{"formula": "ZnCN2", "sg": "R-3m", "xc": "PBEsol", "maximum zone-centre vibrational frequency of the computational cell [cm^-1]": 2048}
{"formula": "silicon mononitride", "sg": "Pnnm, no. 58", "xc": "r²SCAN", "maximum zone-centre vibrational frequency of the computational cell [cm^-1]": 1013}
{"formula": "LaYPt4Ga4", "sg": "P4mm, no. 99", "case": "SL with (m, n) = (1, 1)", "xc": "SevenNet-0 (machine-learned potential)", "maximum zone-centre vibrational frequency of the computational cell [cm^-1]": 229.2}
{"formula": "Zn3Al", "sg": "Pm-3m, no. 221", "xc": "SevenNet-l3i5 (machine-learned potential)", "maximum zone-centre vibrational frequency of the computational cell [cm^-1]": 214.4}
{"formula": "FeTaO4", "sg": "I-4m2", "case": "-1.2% biaxial strain in the (001) plane", "xc": "HSE06", "maximum zone-centre vibrational frequency of the computational cell [cm^-1]": 978.5, "elastic strain energy [meV/atom]": 3.641, "average in-plane stress (tensile positive) [GPa]": -3.943}
{"formula": "Bi3SbTe6", "sg": "Pm, no. 6", "xc": "MACE-MPA-0+D3(BJ) (machine-learned potential)", "maximum zone-centre vibrational frequency of the computational cell [cm^-1]": 163.6, "mixing energy relative to Sb2Te3 and Bi2Te3 in the R-3m structure [meV/atom]": 1.401}
{"formula": "NaMg2InSe2S2", "sg": "Fmm2", "xc": "r²SCAN", "maximum zone-centre vibrational frequency of the computational cell [cm^-1]": 326.4, "mixing energy relative to NaMg2InSe4 and NaMg2InS4 in the I-42m structure [meV/atom]": 3.890}
{"formula": "HfWSi", "sg": "P4/nmm", "xc": "PET-OMat-S (machine-learned potential)", "maximum zone-centre vibrational frequency of the computational cell [cm^-1]": 363.0}